According to MACE-MPA-0 (machine-learned potential), In3AlSe6 (space group R3) has a volume of the conventional unit cell (hexagonal axes) of 748.5 Å³, a number of formula units Z of 3 and a volume per atom of 24.95 Å³.
At the PET-OMAD-S (machine-learned potential) level, triclinic RuP$_4$ shows a volume of the conventional unit cell of 229.7 Å³, a number of formula units Z of 3 and a volume per atom of 15.32 Å³.
According to r²SCAN+rVV10, orthorhombic NaTh$_4$Ni$_4$ intermetallic (space group Pmmn) has a volume of the conventional unit cell (Z = 2) of 411.8 Å³ and a volume per atom of 22.88 Å³.
According to GAM, MgCrO4 (space group P21/c) has a volume of the conventional unit cell of 586.6 Å³, a number of atoms in the cell of 24 and a volume per atom of 24.44 Å³.
At the PET-OMat-S (machine-learned potential) level, orthorhombic barium strontium calcium sulfide Ba$_2$SrCaS$_4$ (space group Cmmm) shows a volume of the conventional unit cell of 479.8 Å³, a number of formula units Z of 2 and a volume per atom of 29.99 Å³.
At the r²SCAN level, Ca2PaRu2 (space group I4/mmm) shows a volume of the conventional unit cell of 240.7 Å³ and a number of atoms in the cell of 10.
According to PET-OMAD-S (machine-learned potential), hexagonal titanium niobium aluminum carbide TiNb$_2$AlC$_2$ (space group P6$_3$/mmc) has a volume of the conventional unit cell of 154.5 Å³ and a number of formula units Z of 2.
At the r²SCAN level, CsCl-type ZrZn shows a volume of the conventional unit cell of 36.74 Å³ and a number of atoms in the cell of 2.
At the PBEsol level, rhombohedral Au$_4$GaAl$_7$ intermetallic (space group R3m) shows a volume of the conventional unit cell (hexagonal axes) of 649.3 Å³ and a number of formula units Z of 3.
At the PET-OMat-S (machine-learned potential) level, CrFe3 (space group P4/mmm) shows a volume of the conventional unit cell (Z = 1) of 45.51 Å³.
At the PBEsol level, tetragonal BeZnSiGeAs$_4$ (space group I$\bar{4}$) shows a volume of the conventional unit cell of 328.8 Å³ and a number of atoms in the cell of 16.
At the SevenNet-0+D3(BJ) (machine-learned potential) level, Sc4InN5 (space group Immm) shows a volume of the conventional unit cell (20 atoms) of 228.8 Å³.